Computed values

At the r2SCAN+rVV10 level, trigonal Mg<sub>4</sub>Ta<sub>2</sub>O<sub>9</sub> (0001) with a rhombohedral Ga<sub>2</sub>O<sub>3</sub> (0001) overlayer shows a W<sub>sep</sub> of 2.49 J/m^2, a shortest nearest-neighbor distance across the interface of 2.10 Å and an interface dipole Δ of 2.31 eV.
At the r²SCAN level, Bi<sub>2</sub>MgSnO<sub>6</sub> (R3, rhombohedral) shows an electron–LO-phonon coupling constant α<sub>e</sub> of 2.34, an electron polaron binding energy E<sub>p</sub> of 134 meV, a conduction-band polaron mass of 1.2 m_0, a valence-band Fröhlich constant of 5.11, a hole polaron binding energy of 305 meV and an average longitudinal optical (LO) phonon energy of 55 meV.
According to r²SCAN, Ac<sub>6</sub>TcO<sub>12</sub> (R-3, rhombohedral) has an average Bader charge of Ac of 2.25 e, an average Bader charge of Tc of 2.53 e and an average Bader charge of O of -1.34 e.
At the r²SCAN level, DySe (Fm-3m, cubic) shows a volume per atom of 23.5 A^3/atom.